Within PET-MAD-S 1.6+D3(BJ) (machine-learned potential), In4SSe3 [R3m, No. 160] is found to have a unit cell volume (hexagonal axes) of 682.5 Å³ and a number of atoms in the cell of 24.
Ni5Pt4 [I4/mmm, No. 139] was studied in PBEsol, where its unit cell volume equals 226.3 Å³ and its number of formula units Z equals 2.
Within PBEsol, AlGa2N3 [I-4m2, No. 119] is found to have a unit cell volume (12 atoms) of 136.8 Å³.
lithium zirconium nitride (Li2ZrN2) [P-3m1, No. 164] was studied in r2SCAN, where its unit cell volume (Z = 1) equals 50.75 Å³.
Within MACE-MPA-0 (machine-learned potential), CsLi3Ta2Nb2S12 [C2/m] is found to have a unit cell volume of 824.3 Å³ and a number of formula units Z of 2.
AsBGaN [Pmc2_1, No. 26] was studied in HSE12, where its unit cell volume equals 100.5 Å³ and its number of atoms in the cell equals 8.
Within PBEsol, FeHfInIr [F-43m, No. 216] is found to have a unit cell volume (Z = 4) of 250.8 Å³.
MoNW [P2/m, No. 10] was studied in r2SCAN+SOC, where its unit cell volume equals 72.01 Å³ and its number of formula units Z equals 2.